## ordered Ge0.5Sn0.5TiO4 (R3m)
rigid-ion Morse (force field) results
volume of the unit cell (hexagonal axes, 36 atoms): 861.8 Å³

## Ba2InTaO6 (barium indium tantalate) (Fm-3m)
SCAN+rVV10 results
volume of the unit cell (40 atoms): 567.1 Å³

## CoCuAl4 intermetallic (P4/mmm)
MACE-MPA-0 (machine-learned potential) results
volume of the unit cell (6 atoms): 92.91 Å³

## α-quartz silica (P3_221)
revPBE results
volume of the unit cell: 124.1 Å³
number of formula units Z: 3

## vanadium chromium nitride (VCr7N8) (P3m1)
PBEsol results
volume of the unit cell (16 atoms): 126.9 Å³
volume per atom: 7.931 Å³

## CoNb3S6 (P6322)
r2SCAN results
volume of the unit cell (20 atoms): 350.2 Å³

## barium iron selenide (BaFe2Se3) (Pnma)
r2SCAN0 results
volume of the unit cell: 650.4 Å³
number of formula units Z: 4

## Cd2Pb3S2Se3 (R3m)
r2SCAN results
volume of the unit cell (hexagonal axes, Z = 3): 768.3 Å³